Calculated properties

## Y3MgRu2 (P4/mmm)
PBEsol results
ratio of the resistivity along the least conductive direction to that along the most conductive: 1.04
ρel-ph (T = 300 K, lowest-resistivity direction): 16.08 μΩ cm
square-wire resistivity ρ (w = 8 nm, T = 300 K): 28.8 μΩ cm
electron momentum relaxation time at room temperature (Drude model): 15.2 fs
unscreened plasma energy ħω_p calculated with the PBEsol functional: 4.45 eV
phonon-limited electrical resistivity at 77 K from the Ziman formula: 2.83 μΩ cm

## AlB2-type TaB2
PBEsol results
ratio of the resistivity along the least conductive direction to that along the most conductive: 1.02
ρel-ph (T = 300 K, lowest-resistivity direction): 9.45 μΩ cm
square-wire resistivity ρ (w = 8 nm, T = 300 K): 16.3 μΩ cm